| compound | symmetry | theory | share of the conduction edge's spins on one axis in r2SCAN [%] | spin splitting at the conduction edge in r2SCAN [meV] | share of the valence edge's spins on one axis in r2SCAN [%] | spin splitting at the valence edge in r2SCAN [meV] | Rashba coefficient of the conduction edge in r2SCAN [eV Å] |
|---|---|---|---|---|---|---|---|
| PbHfO3 | Amm2, orthorhombic | r²SCAN with spin-orbit coupling | 68 | 25 | 84 | 3 | 0.65 |